Calculated properties

[MS-B86bl] HfMo5Ge2 (P-4m2): conventional cell volume (Z = 1) = 124.2 Å³, volume per atom = 15.53 Å³
[r2SCAN] Sb2Sn2O7 (Fd-3m): unit cell volume = 1164 Å³, number of atoms in the cell = 88